DFT results

Task: estimate the r²SCAN result for MgCuGa in P-62m.
Answer: G 43.2 GPa, E-modulus 110 GPa, Poisson's ratio (μ) 0.28, calculated density 5.66 g/cm3, bulk modulus under hydrostatic loading 80.0 GPa and universal anisotropy index A^U 0.61

Q: What does r²SCAN give for gadolinium copper oxide (GdCuO<sub>3</sub>) in R-3c, no. 167?
A: The G is 77.0 GPa, the E-modulus is 203 GPa, the Poisson's ratio (μ) is 0.32, the calculated density is 8.24 g/cm3, the bulk modulus under hydrostatic loading is 184 GPa and the universal anisotropy index A^U is 0.46.

Task: estimate the r²SCAN result for magnesium scandium nitride (MgSc<sub>3</sub>N<sub>3</sub>) in I-43m, no. 217.
Answer: G 107 GPa and E-modulus 257 GPa

Task: estimate the r2SCAN+rVV10 result for thallium bromide (TlBr<sub>3</sub>) in C2/m, no. 12.
Answer: G 7.2 GPa, E-modulus 18.5 GPa, Poisson's ratio (μ) 0.29, calculated density 5.72 g/cm3, bulk modulus under hydrostatic loading 14.0 GPa and universal anisotropy index A^U 0.68